Simulation summary

crystal	space group	theory	remark	heat of formation [eV atom⁻¹]
trigonal Lu2H2ClI3	P3m1	optB88-vdW	doubtful: it includes the strain energy of another functional's geometry	-1.55